Calculated properties

Within PBEsol, Sc6AgGaC2 (Fm-3m) is found to have a net moment per formula unit of 1.72 μB. L12 MnNi3 (Pm-3m) was studied in PBE, where its magnetic moment equals 4.86 μB/formula unit. Within PBEsol, Mn2ZnC (P6_3/mmc) (remark: other calculations of this phase find no net moment) is found to have a magnetic moment per formula unit of 3.73 μB. CsLa2Ni2Se2 (R-3m) was studied in r²SCAN+rVV10, where its net moment equals 0.00 μB/formula unit. Ti7In5 (C2/m) was studied in r2SCAN, where its total spin moment equals 0.00 μB per formula unit. Within HSE06, Mg2Hf5O12 (P-1) is found to have a magnetic moment per formula unit of 0.00 μB. Y3Co7Au2 (R-3m) was studied in r2SCAN (remark: another spin order may be lower), where its magnetic moment equals 9.49 μB per formula unit. Within PBE+rVV10L, Mn9AgIr2N3 (P-3m1) (remark: another spin order may be lower) is found to have a total spin moment of 27.67 μB/formula unit. Ba2GdInSe5 (Cmc2_1) was studied in HSE06 (remark: in its own antiferromagnetic order), where its net moment per formula unit equals 0.00 μB. Li3FeN2 (Ibam) was studied in r2SCAN, where its total spin moment equals 0.00 μB/formula unit. As2Se3 (C2/m) was studied in r²SCAN+rVV10, where its magnetic moment per formula unit equals 0.00 μB. ZrCrN2 (P-3m1) was studied in PBEsol (remark: not the ground state), where its net magnetic moment equals 2.28 μB/formula unit.